| crystal | space group | theory | cell volume per atom [Å3/atom] |
|---|---|---|---|
| monoclinic CuInSe₃Sr | P2₁/m, monoclinic | r2SCAN+rVV10 | 24 |
| Pu4AsBr5 | C2/m | r2SCAN+rVV10 | 30 |